First-principles data

Within LDA, a sheet of delta-gallium selenide (3 ML) is found to have a cleavage energy E$_{cl}$ of 0.14 J/m2. Within Boltzmann equation in PET-OMAD, on a structure that the potential relaxed and DFT didn't, CdSb$_{2}$S$_{4}$ (space group Pnma, #62) (temperature: 300) is found to have a Tr(κ$_{L}$)/3 at 300 K (BTE, ML interatomic potential) of 1.00 W m-1 K-1, a MLIP-BTE lattice thermal conductivity κ$_{L}$ in the best-conducting direction at 300 K of 1.78 W m-1 K-1, a κ$_{L}$ along the lowest-κ direction at 300 K (MLIP, BTE) of 0.54 W m-1 K-1, a κ$_{ph}$ anisotropy ratio (max/min, 300 K, MLFF + BTE) of 3.27, an average isotopically pure lattice thermal conductivity at 300 K (BTE, machine-learning potential) of 1.00 W m-1 K-1 and an average phonon broadening relative to mode frequency at 300 K from the BTE with a machine-learning force field of 6.0 %. MgMoAl$_{4}$ (space group F$\bar{4}$3m, #216) was studied in r2SCAN, where its formation energy per atom equals -0.09 eV/atom. zinc-blende ZnSe (space group F$\bar{4}$3m, #216) (biaxially strained by -1.6% in the (001) plane) was studied in PBEsol, where its theoretical density equals 5.445 g/cm3, its mean nearest-neighbour distance equals 2.428 Å, its shortest Zn–X distance (X in the first shell) equals 2.428 Å, its distance from Zn to its farthest first-shell neighbor equals 2.428 Å and its out-of-plane strain ε$_{⊥}$ for the (001) orientation equals 1.914 %. As measured, unstrained ZnSe (F-43m) has a density of 5.26 g/cm³ (theoretical density). Within PBEsol with the coupling to phonons, Ba$_{3}$Pd (space group P$\bar{3}$m1, #164) is found to have a γ of 8.82 mJ/(mol K²). Within r2SCAN, Pb$_{3}$TaSe$_{2}$ (space group P$\bar{6}$m2, #187) (spin polarization neglected) is found to have a theoretical energy gap of 0.00 eV. Sr$_{2}$ScVO$_{6}$ (space group C2/m, #12) was studied in r2SCAN, where its theoretical minimum vertical gap between the valence and conduction bands equals 1.72 eV. MoSeTe (space group R3m, #160) was studied in PBE+D3(BJ), where its average volume per atom equals 21.9 Å³/atom. ZnSO$_{2}$ (space group P$\bar{1}$, #2) was studied in PET-MAD, quasi-harmonic to first order (on a structure that the potential relaxed and DFT didn't), where its α$_{L}$ (directional avg., 300 K, ML potential) equals 6.6 10⁻⁶/K, its mean α$_{L}$ (ML potential, 300–1000 K) equals 7.9 10⁻⁶/K and its average Grüneisen parameter at 300 K from a machine-learning potential equals 0.38. Within r2SCAN+U, BaCoTeO6 (space group P6322) is found to have a theoretical density of 5.39 g/cm3 and an energy relative to the most stable decomposition products of 0 meV atom⁻¹. Within a calculation of effective masses (r2SCAN on HSE06's structure, without spin-orbit coupling), AgCuGa$_{2}$Se$_{4}$ (space group I$\bar{4}$, #82) is found to have an effective hole mass m$_{h}$* along the direction of smallest mass of 0.48 m_e, an effective hole mass m$_{h}$* along the direction of largest mass of 0.97 m_e, an energy separation between the highest and second-highest valence bands at the VBM k-point of 0.17 eV, a minimum CB to CB+1 separation ΔE$_{min}$ around the CBM of 1.84 eV, a smallest separation ΔE$_{min}$ to the next band for near-edge hole states of 0.09 eV and a larger of the average electron and hole effective masses in r2SCAN of 0.73 m_e. Li4Zn3O5 (space group C2) (temperature: 300, carriers: holes, doping: 19) was studied in r2SCAN, where its ε$_{∞}$ (AMSET input) equals 3.5, its DC dielectric constant specified in the AMSET settings equals 9.0, its effective energy of the polar optical phonons equals 64 meV and its longitudinal elastic stiffness given to AMSET equals 179 GPa. CsCl-type LaTl (space group Pm$\bar{3}$m, #221) was studied in PET-OMAD-S (machine-learned potential), where its C11 equals 33.30 GPa, its C12 equals 57.36 GPa and its C44 equals 25.12 GPa. anatase TiO2 (space group I41/amd) was studied in r2SCAN, where its formation energy per atom equals -3.37 eV/atom. When it is measured, the formation enthalpy is -939.7 kJ/mol (anatase, 298 K). Within r2SCAN, RhPd$_{3}$Be$_{4}$ (space group Im$\bar{3}$m, #229) is found to have a minimum over directions of the r2SCAN phonon-limited resistivity ρ at 300 K of 4.45 μΩ-cm, a ρ$_{max}$/ρ$_{min}$ over crystal directions in r2SCAN of 1, a phonon contribution to the resistivity at 77 K (Ziman formula, r2SCAN meta-GGA) of 0.42 μΩ-cm, a phonon-limited (1/ρ)(dρ/dT) at T = 300 K from r2SCAN of 0.43 % per K, an electron transport lifetime τ$_{tr}$ at 300 K (Drude model, r2SCAN) of 30.0 fs and a ħω_p (r²SCAN) of 6.06 eV. ordered Si$_{0.5}$Ge$_{0.5}$ (space group P$\bar{3}$m1, #164) (+1.2% uniaxial strain parallel to [0001]) was studied in GFN1-xTB (tight binding), where its E(ε) − E(0) equals 1.401 meV atom⁻¹ and its σ$_{uniaxial}$ (tensile > 0) equals 1.599 GPa. TiOI$_{2}$ (space group Imm2, #44) was studied in r2SCAN, where its m$_{e}$* equals 1.16 m_e. Within the learned potential PET-MAD, at its own relaxed structure and not DFT's, YGeS (space group P4/nmm, #129) is found to have a mean atomic volume of the MLFF-optimized structure of 20.93 Å³/atom, a formation energy ΔE$_{f}$ with structures relaxed and evaluated by a machine-learned interatomic potential of -1.565 eV/atom and an energy relative to competing phases from a machine-learning potential at its own optimized geometries of 19 meV atom⁻¹. Within r2SCAN, Yb$_{2}$PdCu$_{2}$Zn$_{4}$ (space group C2/m, #12) is found to have a net magnetization of 0.00 Bohr magnetons per atom. Sr3W2O9 (space group C2/c) was studied in an optimally tuned hybrid (PBE-based, with a spin-orbit correction), where its theoretical E$_{g}$^dir − E$_{g}$ (optimally tuned hybrid) equals 0.01 eV. Within PBE, LiCr$_{2}$Te$_{4}$ (space group C2/m, #12) is found to have a max. atomic moment of 2.89 μ_B, a saturation magnetisation μ_0M_s of 0.36 T, a magnitude of the spin polarisation P at the Fermi energy of 45 % and an energy advantage of parallel spin alignment over the best alternative arrangement of 10 meV per magnetic atom. Zn$_{2}$AlSbN$_{4}$ (space group Pc, #7) was studied in HSE06, where its theoretical minimum vertical gap between the valence and conduction bands equals 2.59 eV. BAsS$_{4}$ (space group I$\bar{4}$, #82) was studied in r2SCAN, where its average volume per atom equals 20.6 Å³/atom. Within r2SCAN, Li$_{2}$IrPt (space group Imm2, #44) is found to have a theoretical density of 12.43 g/cm3 and a density of states at the Fermi level of 0.41 per eV per atom.